DFT results

- Ga2MnTi8 [Immm]: DFT-r2SCAN resistivity–mean free path product along the worst axis 51.4 ×10⁻¹⁶ Ω m²
- amorphous Hf58Ti21Si11Y10 oxide: r2SCAN+rVV10 (remark: a learned potential made the glass) harmonic c_V at 100 K 0.138 J/(g K), harmonic c_V at 150 K 0.210 J/(g K), harmonic c_V at 200 K 0.267 J/(g K), harmonic c_V at 250 K 0.311 J/(g K), harmonic c_V at room temperature 0.344 J/(g K), harmonic c_V at 400 K 0.387 J/(g K)
- Na2FePO4F [Pbcn]: DFT-HSE06 computed energy band gap 3.68 eV
- Rb2TlBi2F10 [Pmmm]: DFT-HSE06 computed smallest valence-to-conduction band separation at the same k-point 3.48 eV, computed electronic band gap E_g with SOC included 3.12 eV
- β-Si3N4, migration of the aluminum interstitial, q=+3: DFT-HSE06 (remark: this method missed its lab check) E_mig for diffusion along [0 0 1] 0.23 eV
- Ta3O7F [Cmmm], n-type carriers: HSE06 + SOC thermoelectric power (TEP) at room temperature with doping of 1e+18 per cubic centimetre -520 uV/K, thermoelectric power (TEP) at room temperature with doping of 1e+19 per cubic centimetre -325 uV/K, thermoelectric power (TEP) at room temperature with doping of 1e+20 per cubic centimetre -151 uV/K, thermoelectric power (TEP) at room temperature with doping of 1e+21 per cubic centimetre -37 uV/K
- Sc5ON4 [Immm]: DFT-r2SCAN density of states at the Fermi energy 0.14 per eV per atom
- LaBa5S6 [C2/m]: r2SCAN+rVV10 visible transmittance T_vis at a film thickness of 10 nm 96 %, hyperbolic bandwidth 0.00 eV, average interband ε₂ between 800 and 2500 nm 0.35
- Ba2TlKBr6 [R3], cell parameters taken from KTlPb2Br6: PET-MAD-S 1.6 (machine-learned potential) (remark: without LO-TO splitting) maximum zone-center phonon frequency (no LO-TO splitting) 158 cm⁻¹
- C16H10N2OS [P-1]: r2SCAN+rVV10 G-modulus 4.1 GPa, elastic modulus 11.2 GPa, Poisson's ratio 0.35, ρ 1.46 g cm⁻³, bulk modulus 12.0 GPa, universal anisotropy 9.2
- V7SiO20 [P1]: r2SCANh net spin moment 0.00 μB/atom
- SrCaF4 [R-3m], S on F's site, site 6c at 0 0 0.13: r2SCAN with HSE06 band edges (remark: further charges may be stable) (-/0) charge transition level above the VBM 4.85 eV, (-/0) charge transition level below the CBM 4.19 eV